Computed values

C26H24MnN6O2S2 (P-1) by r2SCAN+rVV10 → TMF 55 K, Curie–Weiss θ -56 K, spin wave (SW) bandwidth WSW 5.7 meV, largest spin-wave velocity 4.9 km s⁻¹
Ti3Fe2Al3 (P-62m) by r2SCAN → TMF 622 K, Curie–Weiss θ 622 K, spin wave (SW) bandwidth WSW 290 meV
BaCaMnTe3 (Pnma) by r2SCAN → TMF 158 K, Curie–Weiss θ -194 K, spin wave (SW) bandwidth WSW 18 meV
chromium vanadate (CrVO4) (C2/m) by r2SCAN+U → TMF 102 K, Curie–Weiss θ 101 K
PtZr6Cl15 (Im-3m) by r2SCAN → TMF 24 K, Curie–Weiss θ 24 K, spin wave (SW) bandwidth WSW 170 meV
Ba3Fe(BO3)3 (R-3) by r2SCAN+U → TMF 34 K, Curie–Weiss θ -34 K
AuCr(SO4)2 (C2/m) by r2SCAN+U → TMF 19 K, Curie–Weiss θ -14 K
Ru3IrO8 (Immm) by r2SCAN → TMF 344 K, Curie–Weiss θ -312 K
V12MnAl3 (Pmmm) by r2SCAN → TMF 509 K, Curie–Weiss θ -536 K
Ca2MoF8 (C2/m) by r2SCAN+U → TMF 8.9 K, Curie–Weiss θ 8.9 K
Ni2IrCu (P4/mmm) by r2SCAN → TMF 461 K, Curie–Weiss θ 433 K, spin wave (SW) bandwidth WSW 679 meV
MnAlF5 (Cmcm) by r2SCAN+U → TMF 5.7 K, Curie–Weiss θ -5.9 K; vs experiment: MnAlF5 (phase not stated): Curie-Weiss temperature -6 K (magnetic susceptibility)